Compound, Space group, System, experiment, Theory, Remark, Surface ionization potential [eV]
Rb₂S₅, "P2₁2₁2₁, No. 19", "(001) surface, top layer Rb, then S, from the bulk band edges", -, r²SCAN+rVV10, -, 3.7
CuC₂S₂O₆F₆, "P1̄, No. 2", "(111) surface, top layer CS, then OF, from the bulk band edges", -, HSE, -, 8.4
Ba3SiO, Pnma, "(001) surface, 3.7 Å film", -, r²SCAN, -, 2.1
α-quartz SiO₂, -, (011̄1) surface, SiO2 (amorphous): surface ionisation energy = 9.4 eV, r²SCAN, -, 8.3
MgMnBi2S4Cl2, C2/m, "(010) surface, 7.7 Å film", -, r²SCAN+rVV10, not the ground state, 5.7
RbPSe₆, "Pca2₁, No. 29", "(010) surface, top layer Se, then Se and 2 Se, from the bulk band edges", -, HSE, -, 6.1
RbFeSe₂O₇, "R3̄m, No. 166", "(101̄10) surface, top layer O, then O, O and Se, from the bulk band edges", -, r²SCAN+U, -, 7.8
LaSi₂P₆, "Cmc2₁, No. 36", "(110) surface, top layer P, then 2 P, from the bulk band edges", -, r²SCAN, -, 5.2